Simulation summary

Formula & Symmetry & Theory & Result \\
\hline
GaInZn$_3$O$_6$ & R3m & GAM & volume of the conventional unit cell (hexagonal axes) 416.0 Å³; number of formula units Z 3 \\
CaO3 & Aea2 & MACE-MPA-0 (machine-learned potential) & volume of the conventional unit cell 200.6 Å³; number of atoms in the cell 16; volume per atom 12.54 Å³ \\
InTl$_2$Mo$_3$Hf$_6$ & Cmmm & DFT-r2SCAN & volume of the conventional unit cell 482.9 Å³; number of atoms in the cell 24 \\
SnHgSeTe & R3m & rev-vdW-DF2 & volume of the conventional unit cell (hexagonal axes) 331.1 Å³; number of formula units Z 3 \\
V$_2$TaN$_3$ & P4/mmm & MS1 & volume of the conventional unit cell (Z = 1) 66.06 Å³ \\
PbTlCs & Cm & DFT-PBEsol & volume of the conventional unit cell (Z = 4) 511.4 Å³; volume per atom 42.62 Å³ \\
Al$_2$B$_4$N$_3$P$_3$ & Amm2 & r²SCAN+rVV10 & volume of the conventional unit cell 336.8 Å³; number of formula units Z 2; volume per atom 14.04 Å³ \\
ZnLi$_2$Ba$_3$ & P4/mmm & DFT-HSE06 & volume of the conventional unit cell (6 atoms) 245.1 Å³; volume per atom 40.86 Å³ \\
GaBi$_6$O$_{12}$ & R$\bar{3}$ & DFT-r2SCAN & volume of the conventional unit cell (hexagonal axes) 824.2 Å³; number of atoms in the cell 57; volume per atom 14.46 Å³ \\
Ta4Mn & I4/m & PET-OMat-S (machine-learned potential) & volume of the conventional unit cell 168.1 Å³; number of formula units Z 2; volume per atom 16.81 Å³ \\
Sr14Sn3As12 & R3 & r²SCAN+rVV10 & volume of the conventional unit cell (hexagonal axes) 2550 Å³; number of formula units Z 3 \\
PtHoSi & Pnma & DFT-PBEsol & volume of the conventional unit cell 216.6 Å³; number of atoms in the cell 12 \\
Ag$_2$LaSrGe$_2$ & P$\bar{3}$m1 & r²SCAN+SOC & volume of the conventional unit cell 150.0 Å³; number of formula units Z 1; volume per atom 24.99 Å³ \\
Ac$_3$ScO$_6$ & R3 & DFT-r2SCAN & volume of the conventional unit cell (hexagonal axes, Z = 3) 507.3 Å³; volume per atom 16.91 Å³ \\
Ni$_3$Co$_6$MoTi$_2$ & R3m & DFT-PBEsol & volume of the conventional unit cell (hexagonal axes, Z = 3) 400.1 Å³ \\
lead(II) bromide & Fm$\bar{3}$m & DFT-HSE06 & volume of the conventional unit cell (12 atoms) 400.6 Å³ \\